First-principles data

With hybrid DFT (HSE06), we obtain for cubic MgY2Zn [Fm-3m, cubic] a unit cell volume of 403.7 Å³ and a number of formula units Z of 4.

Calculations on tetragonal Pd3Pt5 [I4/mmm, tetragonal] with PET-OMat-S (machine-learned potential) yield a unit cell volume of 246.9 Å³, a number of atoms in the cell of 16 and a volume per atom of 15.43 Å³.